First-principles data

Na2LiBr3 (Immm) | r2SCAN+rVV10 | per-atom electron population of the occupied Br(4p) states: 5.7 | barycentre of the filled part of the Br 4p band referenced to the valence band edge Ev: -1.06 eV
TlSnBr5 (C2/c) | r2SCAN+rVV10 | per-atom electron population of the occupied Tl(6s) states: 2.0 | barycentre of the filled part of the Tl 6s band referenced to the valence band edge Ev: -3.23 eV | per-atom electron population of the occupied Tl(6p) states: 0.8 | per-atom electron population of the occupied Sn(5s) states: 1.2 | barycentre of the filled part of the Sn 5s band referenced to the valence band edge Ev: -7.73 eV | per-atom electron population of the occupied Sn(5p) states: 1.9
Sr2MnRh3Sb4 (P-4m2) | DFT-r2SCAN | per-atom electron population of the occupied Mn(3d) states: 5.5 | Mn 3d-band center vs. EF (occupied states): -3.41 eV | per-atom electron population of the occupied Rh(4d) states: 8.6 | Rh 4d-band center vs. EF (occupied states): -2.39 eV | per-atom electron population of the occupied Sb(5s) states: 1.6 | Sb 5s-band center vs. EF (occupied states): -9.95 eV
C8H7ClN2 (C2/c) | r2SCAN+rVV10 | per-atom electron population of the occupied Cl(3p) states: 5.1 | barycentre of the filled part of the Cl 3p band referenced to the valence band edge Ev: -3.51 eV
C15H12Cl2N2O2 (P-1) | r2SCAN+rVV10 | per-atom electron population of the occupied C(2p) states: 2.7 | barycentre of the filled part of the C 2p band referenced to the valence band edge Ev: -5.13 eV | per-atom electron population of the occupied H(1s) states: 0.7 | barycentre of the filled part of the H 1s band referenced to the valence band edge Ev: -5.97 eV | per-atom electron population of the occupied O(2p) states: 4.4 | barycentre of the filled part of the O 2p band referenced to the valence band edge Ev: -3.80 eV
KCoO2 (P4/nmm) | r2SCAN+U | per-atom electron population of the occupied K(3p) states: 5.9 | barycentre of the filled part of the K 3p band referenced to the valence band edge Ev: -12.45 eV | per-atom electron population of the occupied Co(3d) states: 6.9 | barycentre of the filled part of the Co 3d band referenced to the valence band edge Ev: -4.18 eV | per-atom electron population of the occupied O(2p) states: 5.1 | barycentre of the filled part of the O 2p band referenced to the valence band edge Ev: -2.55 eV
Cr4Mn2Ga3N3 (C2/c) | DFT-r2SCAN | per-atom electron population of the occupied Cr(3d) states: 4.8 | Cr 3d-band center vs. EF (occupied states): -2.83 eV | per-atom electron population of the occupied Mn(3d) states: 5.5 | Mn 3d-band center vs. EF (occupied states): -3.29 eV | per-atom electron population of the occupied Ga(4s) states: 1.1 | Ga 4s-band center vs. EF (occupied states): -6.93 eV
CsTlPbBi2 (I-4m2) | r2SCAN+rVV10 | per-atom electron population of the occupied Cs(5p) states: 6.0 | Cs 5p-band center vs. EF (occupied states): -9.77 eV | per-atom electron population of the occupied Tl(6s) states: 1.7 | Tl 6s-band center vs. EF (occupied states): -5.92 eV | per-atom electron population of the occupied Tl(6p) states: 1.6 | per-atom electron population of the occupied Pb(6s) states: 1.8
La3Au7Si4 (C2/m) | DFT-r2SCAN | per-atom electron population of the occupied Si(3p) states: 3.1 | Si 3p-band center vs. EF (occupied states): -3.26 eV
AuSbSe (Pca21) | r2SCAN+rVV10 | per-atom electron population of the occupied Se(4p) states: 4.5 | barycentre of the filled part of the Se 4p band referenced to the valence band edge Ev: -3.33 eV
Li2Ni3GaO8 (C2/m) | r2SCAN+U | per-atom electron population of the occupied O(2p) states: 4.9 | barycentre of the filled part of the O 2p band referenced to the valence band edge Ev: -3.59 eV
La2RhPd3In2 (P3m1) | DFT-r2SCAN | per-atom electron population of the occupied La(5d) states: 2.1 | La 5d-band center vs. EF (occupied states): -2.36 eV | per-atom electron population of the occupied La(4f) states: 0.2 | La 4f-band center vs. EF (occupied states): -2.13 eV | per-atom electron population of the occupied Rh(4d) states: 8.4 | Rh 4d-band center vs. EF (occupied states): -1.99 eV
ScHfB4 (P6/mmm) | DFT-r2SCAN | per-atom electron population of the occupied Sc(3d) states: 1.9 | Sc 3d-band center vs. EF (occupied states): -2.49 eV | per-atom electron population of the occupied Hf(5d) states: 2.9 | Hf 5d-band center vs. EF (occupied states): -3.63 eV | per-atom electron population of the occupied B(2p) states: 2.5 | B 2p-band center vs. EF (occupied states): -4.10 eV
Tl2BaCeSe4 (P2/m) | r2SCAN+rVV10 | per-atom electron population of the occupied Tl(6s) states: 1.9 | barycentre of the filled part of the Tl 6s band referenced to the valence band edge Ev: -4.64 eV | per-atom electron population of the occupied Tl(6p) states: 1.0 | per-atom electron population of the occupied Ba(5p) states: 6.0 | barycentre of the filled part of the Ba 5p band referenced to the valence band edge Ev: -12.58 eV | per-atom electron population of the occupied Ce(5d) states: 2.1
La2Y3In4 (P21/c) | DFT-r2SCAN | per-atom electron population of the occupied La(5d) states: 2.0 | La 5d-band center vs. EF (occupied states): -1.24 eV | per-atom electron population of the occupied La(4f) states: 0.1 | La 4f-band center vs. EF (occupied states): -0.72 eV | per-atom electron population of the occupied Y(4d) states: 1.8 | Y 4d-band center vs. EF (occupied states): -1.31 eV
BaZnOSe (P3m1) | DFT-r2SCAN | per-atom electron population of the occupied Se(4p) states: 5.2 | barycentre of the filled part of the Se 4p band referenced to the valence band edge Ev: -1.68 eV
CuMnFeO4 (P4122) | r2SCAN+U | per-atom electron population of the occupied O(2p) states: 5.1 | barycentre of the filled part of the O 2p band referenced to the valence band edge Ev: -4.63 eV
FeSi3 (P21/m) | DFT-r2SCAN | per-atom electron population of the occupied Fe(3d) states: 7.2 | Fe 3d-band center vs. EF (occupied states): -2.63 eV | per-atom electron population of the occupied Si(3p) states: 2.7 | Si 3p-band center vs. EF (occupied states): -4.82 eV
TiVMo4 (P4/mmm) | DFT-r2SCAN | per-atom electron population of the occupied Ti(3d) states: 2.8 | Ti 3d-band center vs. EF (occupied states): -1.51 eV | per-atom electron population of the occupied V(3d) states: 3.8 | V 3d-band center vs. EF (occupied states): -1.74 eV | per-atom electron population of the occupied Mo(4d) states: 5.3 | Mo 4d-band center vs. EF (occupied states): -2.25 eV
RaSrGa4O8 (Imm2) | DFT-r2SCAN | per-atom electron population of the occupied Ga(4s) states: 0.5 | barycentre of the filled part of the Ga 4s band referenced to the valence band edge Ev: -4.92 eV | per-atom electron population of the occupied Ga(4p) states: 0.8 | barycentre of the filled part of the Ga 4p band referenced to the valence band edge Ev: -2.82 eV | per-atom electron population of the occupied O(2p) states: 5.1 | barycentre of the filled part of the O 2p band referenced to the valence band edge Ev: -1.46 eV
BiVSe2 (C2) | DFT-r2SCAN | per-atom electron population of the occupied Bi(6s) states: 1.9 | Bi 6s-band center vs. EF (occupied states): -10.91 eV | per-atom electron population of the occupied Bi(6p) states: 2.8 | Bi 6p-band center vs. EF (occupied states): -2.83 eV | per-atom electron population of the occupied V(3d) states: 3.7 | V 3d-band center vs. EF (occupied states): -1.91 eV
AlAsO4 (Cmcm) | DFT-r2SCAN | per-atom electron population of the occupied O(2p) states: 5.0 | barycentre of the filled part of the O 2p band referenced to the valence band edge Ev: -3.06 eV
TiPdPt2 (P4/mmm) | DFT-r2SCAN | per-atom electron population of the occupied Ti(3d) states: 2.7 | Ti 3d-band center vs. EF (occupied states): -3.41 eV | per-atom electron population of the occupied Pd(4d) states: 9.2 | Pd 4d-band center vs. EF (occupied states): -3.87 eV | per-atom electron population of the occupied Pt(5d) states: 9.0 | Pt 5d-band center vs. EF (occupied states): -4.12 eV
NbRu5Ga4 (P4/mmm) | DFT-r2SCAN | per-atom electron population of the occupied Nb(4d) states: 3.9 | Nb 4d-band center vs. EF (occupied states): -3.57 eV | per-atom electron population of the occupied Ru(4d) states: 7.4 | Ru 4d-band center vs. EF (occupied states): -2.35 eV | per-atom electron population of the occupied Ga(4s) states: 1.0 | Ga 4s-band center vs. EF (occupied states): -7.48 eV